{"formula": "scandium sulfide Sc3S4", "sg": "C2/m, monoclinic", "xc": "r²SCAN", "net magnetization [μB/atom]": 0.00}